DFT results

YMgZn₁₀ (space group Pmmm, no. 47) | r2SCAN | plasma frequency ωp: 5.27 eV | rms band velocity at the Fermi level: 8.33 ×10⁵ m/s | ρ0λ product: 15.9 ×10⁻¹⁶ Ω m² | smallest intraband plasma frequency: 4.32 eV | maximum plasma frequency: 6.34 eV | ρ × λ (best axis): 11.9 ×10⁻¹⁶ Ω m²
Zr₃O₃N₂ (space group Cmcm, no. 63), N_O center, multiplicity 4, Wyckoff letter c, fractional position 0, 0.75, 0.25 | r2SCAN with HSE06 band edges (remark: further charges may be stable) | (0/-1) CTL above the VBM: 0.43 eV | (0/-1) CTL below the CBM: 3.64 eV
Mn₂Co₄SiGe (space group P4/mmm, no. 123) | r2SCAN | unit-cell edge length a: 3.982 Å | c: 5.645 Å | D_calc: 8.281 g/cm^3 | avg. NN distance rNN: 2.431 Å | shortest center-to-vertex distance in the Co coordination polyhedron: 2.421 Å | maximum distance from Co to its first-shell neighbors: 2.891 Å
Li₂BaSiO₄ (space group P6₃cm, no. 185) | r2SCAN | rigidity modulus: 41 GPa | Young's modulus E: 106 GPa
NiPdF₂ (space group R3̄m, no. 166) | r2SCAN+U+rVV10 | average Bader volume of Ni: 8.2 Å³ | average Bader volume of Pd: 23.9 Å³ | average Bader volume of F: 11.9 Å³
PdSiS₃ (space group C2/m, no. 12) | r2SCAN+rVV10 | mean Pd on-site force constant: 203 N/m | mean Si on-site force constant: 290 N/m | mean S on-site force constant: 182 N/m
KLi₂F₃ (space group I4/mmm, no. 139) | r2SCAN | CBM effective mass: 0.63 m_e
RbEuMnO₃ (space group Cmcm, no. 63) | r2SCAN+U | occupation n_4p per Rb atom: 5.9 | VBM-referenced center of mass of the occupied Rb 4p partial DOS: -11.55 eV | occupation n_5d per Eu atom: 1.2 | VBM-referenced center of mass of the occupied Eu 5d partial DOS: -3.59 eV | occupation n_4f per Eu atom: 6.4 | VBM-referenced center of mass of the occupied Eu 4f partial DOS: -1.02 eV
V4AlGeC2 (space group P-6m2) | r2SCAN | R(450 nm): 49 % | R(550 nm): 48 % | R(633 nm): 48 % | R(650 nm): 48 %
ordered TiBr₁.₅Cl₁.₅ (space group Pm, no. 6) | r2SCAN+U+rVV10 | T_ord (mean field): 545 K | Curie-Weiss temperature θCW: -446 K | bandwidth of the spin-wave dispersion: 307 meV | fastest spin-wave speed: 140 km s⁻¹
Y8MgC4 (space group C2/m) | r2SCAN | density of states at the Fermi level: 0.49 per eV per atom
BaSr₂RuO₅ (space group Immm, no. 71) | r2SCAN | volume per atom: 15.2 A^3/atom
WRh₄Pt₄ (space group I4/mmm, no. 139) | r2SCAN | N_5d(EF) of W in states/(eV·W atom): 0.26 | N_4d(EF) of Rh in states/(eV·Rh atom): 1.19 | N_5d(EF) of Pt in states/(eV·Pt atom): 0.68
FeV(PO₄)₂F₂ (space group P1̄, no. 2), evaluated at temperature T = 300 K | r2SCAN+U | lattice thermal conductivity along the a axis within a single 100 nm grain: 5.2 W/m·K | intragranular κ_lat along the b axis (grain size 100 nm): 4.0 W/m·K | single-grain lattice thermal conductivity κl (c axis, 100 nm grain): 5.2 W/m·K
CrBrI₂ (space group Ama2, no. 40) | r2SCAN+rVV10 (remark: not the ground state) | largest single-site spin moment (m_max): 3.056 μ_B
Ba₇LaIn₄Ta₄O₂₄ (space group P4̄2m, no. 111) | r2SCAN | maximum local magnetic moment: 0.18 μ_B | Js: 0.00 T | magnitude of the spin polarization at the Fermi level: 0.00 %
Y₃Ge₃Si₂ (space group P6̄2m, no. 189) | r2SCAN (remark: metallic, and in good metals electrons carry most of the heat) | bulk modulus divided by modulus of rigidity: 1.60 | longitudinal sound velocity vL: 5.22 km s⁻¹ | transverse speed of sound: 3.05 km s⁻¹ | average sound velocity: 3.38 km s⁻¹ | Debye temperature TD: 366 K | κL,min: 0.83 W/m·K
SbCl₅ (space group P2₁/c, no. 14) | r2SCAN+D3(BJ) | calculated lowest direct band-gap energy E_dir: 2.071 eV
Zn3STe2 (space group C222), -2.25% biaxial strain in the (001) plane | Stillinger-Weber (force field) (remark: doubtful: it relaxed to a cell whose proportions differ from the given one's by over 8%) | E_strain: 7.061 meV/atom | mean in-plane stress (negative in compression): -2.103 GPa
sinoite (Si₂N₂O), Al_Si–F_O pair | HSE06 (remark: shallow levels aren't counted) | most positive stable charge state: 0 e | lowest stable charge state q_min: -2 e
Cs₃PrAc₂Te₆ (space group C2/m, no. 12) | r2SCAN+rVV10 (remark: 4f levels left out) | energy above the convex hull: 3 meV/atom | D_calc: 5.50 g/cm^3 | ΔEf with SOC: -1.726 eV/atom
ordered GeBr₁.₅Cl₀.₅ (space group C2/m, no. 12) | r2SCAN+rVV10 shifted to the HSE06 gap | index of refraction at 589 nm along a principal axis tilted 9° from a: 2.24 | refractive index (589 nm, nearly ⊥ ab plane): 2.42 | refractive index nb at 589 nm: 2.47
Sc₃ZrZn₈ (space group P3m1, no. 156) | r2SCAN | plasma frequency ωp: 3.17 eV | rms band velocity at the Fermi level: 3.38 ×10⁵ m/s | ρ0λ product: 17.7 ×10⁻¹⁶ Ω m² | smallest intraband plasma frequency: 3.01 eV | maximum plasma frequency: 3.24 eV | ρ × λ (best axis): 17.3 ×10⁻¹⁶ Ω m²
Nb3Se4 (space group P63/m) | r2SCAN+D4 | bulk modulus: 80 GPa